{"compound": "Y2Pt6B", "space_group": "R-3m, no. 166", "method": "r²SCAN", "average interband ε₂ between 800 and 2500 nm": 28}
{"compound": "Y8Bi3AsTe4", "space_group": "R-3m, no. 166", "method": "r²SCAN+rVV10", "average interband ε₂ between 800 and 2500 nm": 5.2}